Simulation summary

Ca₂Rh₄ZnAs₃ (P4̄m2) | r2SCAN | mean Bader effective charge Q_B of Ca: 1.43 e | mean Bader effective charge Q_B of Rh: -0.56 e | mean Bader effective charge Q_B of Zn: 0.33 e | mean Bader effective charge Q_B of As: -0.31 e
TaMoIrPt (Pmmm) | r2SCAN | mean Bader effective charge Q_B of Ta: 1.44 e | mean Bader effective charge Q_B of Mo: 0.64 e | mean Bader effective charge Q_B of Ir: -0.98 e | mean Bader effective charge Q_B of Pt: -1.10 e